ordered Cd$_{0.5}$Zn$_{0.5}$O (No. 115) by PET-OMAD-S (machine-learned potential) => wavenumber of the lowest-lying optical phonon at the Brillouin zone centre (negative if imaginary) 93.87 cm-1, linear CTE α$_{avg}$ (300 K) 2.956 ppm/K, overall Grueneisen parameter (T = 300 K) 0.429, isobaric heat capacity at 300 K 41.74 J/(mol K), entropy at 298.15 K 52.62 J/(mol K)
Al$_{2}$CS (No. 122) by PET-OMAD-S (machine-learned potential) => wavenumber of the lowest-lying optical phonon at the Brillouin zone centre (negative if imaginary) 181.8 cm-1, linear CTE α$_{avg}$ (300 K) 3.830 ppm/K, overall Grueneisen parameter (T = 300 K) 0.642, isobaric heat capacity at 300 K 74.00 J/(mol K), entropy at 298.15 K 67.20 J/(mol K)